First-principles data

Formula	Theory	Remark	Result
Im-3m Na (100)/I4/m Ti4O5 (001) stack	r²SCAN+rVV10	-	work of separation 0.623 J/m²; shortest distance across 2.29 Å; contact potential 0.641 eV
Cmcm YGe3 (001)/P63/mmc CrSb (0001) stack	r²SCAN+rVV10	-	work of separation 2.50 J/m²; shortest distance across 2.58 Å; contact potential 0.74 eV
F-43m CdTe (110)/I41/a CaZnF4 (101) stack	r²SCAN+rVV10	-	work of separation 0.361 J/m²; shortest distance across 2.26 Å; interface dipole 0.193 eV
P4/mbm Nb3B2(100) on P212121 KAs(001)	r²SCAN+rVV10	this method failed a lab check: work of separation	work of separation 2.08 J/m²